DFT results

Compound; Space group; Method; Result
Ca2Ag3Sn; Fmmm; r²SCAN; "mean Bader charge (Ca) 1.40 e; mean Bader charge (Ag) -0.68 e; mean Bader charge (Sn) -0.77 e"
LaSnSi; Cmcm; r²SCAN; "mean Bader charge (La) 1.43 e; mean Bader charge (Sn) -0.49 e; mean Bader charge (Si) -0.95 e"
Mg8CuGa2; C2/m; r²SCAN; "mean Bader charge (Mg) 1.36 e; mean Bader charge (Cu) -4.01 e; mean Bader charge (Ga) -3.44 e"
Ce6PuMg2; C2/m; r²SCAN; "mean Bader charge (Ce) 0.27 e; mean Bader charge (Pu) -1.08 e; mean Bader charge (Mg) -0.26 e"
MgZr2Ga; P4/mmm; r²SCAN; "mean Bader charge (Mg) 1.42 e; mean Bader charge (Zr) 0.26 e; mean Bader charge (Ga) -1.90 e"
ScMg2Ag3; P4/mmm; r²SCAN; "mean Bader charge (Sc) 1.55 e; mean Bader charge (Mg) 1.54 e; mean Bader charge (Ag) -1.54 e"
RbCr2RhO8; C2/m; r²SCAN; "mean Bader charge (Rb) 0.92 e; mean Bader charge (Cr) 2.17 e; mean Bader charge (Rh) 1.65 e; mean Bader charge (O) -0.86 e"
W2Rh3Ir3; Amm2; r²SCAN; "mean Bader charge (W) 1.24 e; mean Bader charge (Rh) -0.29 e; mean Bader charge (Ir) -0.54 e"